## AuC<sub>4</sub>N<sub>4</sub>Na<sub>3</sub> in R3c, No. 161
r²SCAN+SOC results
unit cell volume (hexagonal axes, Z = 6): 1162 Å³

## Bi<sub>2</sub>O<sub>3</sub> (bismuth oxide) in Fd-3m, No. 227
r²SCAN+rVV10 results
unit cell volume: 1384 Å³
number of formula units Z: 16

## GeSi in Pm, No. 6
Tersoff (force field) results
unit cell volume: 170.2 Å³
number of atoms in the cell: 8

## Ca<sub>2</sub>CuF<sub>6</sub> in P4<sub>2</sub>/mnm, No. 136
r²SCAN+U results
unit cell volume (18 atoms): 254.5 Å³
volume per atom: 14.14 Å³

## STeW in P-6m2, No. 187
PBE+D3(BJ) results
unit cell volume: 122.6 Å³
number of atoms in the cell: 6
volume per atom: 20.44 Å³

## Ba<sub>2</sub>CaZn<sub>11</sub> in Immm, No. 71
SevenNet-0 (machine-learned potential) results
unit cell volume (Z = 2): 620.8 Å³

## perovskite potassium magnesium fluoride in Pm-3m, No. 221
LDA results
unit cell volume (5 atoms): 59.69 Å³

## CP<sub>2</sub>Sr<sub>2</sub>Y<sub>2</sub> in C2/m, No. 12
r²SCAN results
unit cell volume: 795.8 Å³
number of atoms in the cell: 28
volume per atom: 28.42 Å³

## AlLi<sub>4</sub>Mg<sub>2</sub>Si in P-4m2, No. 115
HSE results
unit cell volume: 136.6 Å³
number of atoms in the cell: 8

## C<sub>2</sub>NbTa in R3m, No. 160
optB86b-vdW results
unit cell volume (hexagonal axes): 136.4 Å³
number of formula units Z: 3

## Cs2TlZn2F7 in I4/mmm
r²SCAN results
unit cell volume: 402.0 Å³
number of formula units Z: 2

## V2Ru3Ir3 in P-6m2
r²SCAN results
unit cell volume: 108.8 Å³
number of atoms in the cell: 8

## Te3SeO8 in P21
HSE06+D3 results
unit cell volume (24 atoms): 339.8 Å³

## P<sub>2</sub>Ru<sub>3</sub>Ti in Pmc2<sub>1</sub>, No. 26
r²SCAN results
unit cell volume: 160.7 Å³
number of atoms in the cell: 12

## Ag<sub>2</sub>AlLi in Fm-3m, No. 225
LDA results
unit cell volume: 236.1 Å³
number of formula units Z: 4

## VCl3 in R-3
r²SCAN+rVV10 results
unit cell volume (hexagonal axes): 550.6 Å³
number of formula units Z: 6

## Ga<sub>2</sub>IrSc in P2<sub>1</sub>/m, No. 11
PET-OMAD-S (machine-learned potential) results
unit cell volume (8 atoms): 131.0 Å³

## NiPt in Pm-3m
GGA-PBE results
unit cell volume (2 atoms): 26.59 Å³
volume per atom: 13.29 Å³

## LiS<sub>2</sub>Y in I4<sub>1</sub>/amd, No. 141
AM05 results
unit cell volume (16 atoms): 319.3 Å³

## Al<sub>4</sub>As<sub>3</sub>InN<sub>2</sub> in I-4m2, No. 119
GGA-PBEsol results
unit cell volume (20 atoms): 351.5 Å³

## MnSc<sub>2</sub>Se<sub>4</sub> in Fd-3m, No. 227
r²SCAN results
unit cell volume: 1375 Å³
number of atoms in the cell: 56

## Bi<sub>2</sub>KTlZn<sub>2</sub> in P-3m1, No. 164
SevenNet-l3i5 (machine-learned potential) results
unit cell volume (Z = 1): 190.7 Å³
volume per atom: 31.79 Å³

## AgBrCl<sub>3</sub>Ga in P1, No. 1
r²SCAN results
unit cell volume (Z = 1): 180.1 Å³
volume per atom: 30.02 Å³

## AgAuK<sub>2</sub>S<sub>2</sub> in C2/m, No. 12
r²SCAN+D4 results
unit cell volume: 314.4 Å³
number of formula units Z: 2
volume per atom: 26.20 Å³